PBEsol run on In3AlP2Sb2 (P3m1), -1% biaxial strain in the (10-10) plane finished: energy relative to the unstrained cell = 1.715 meV/atom, mean in-plane stress, positive in tension = -1.009 GPa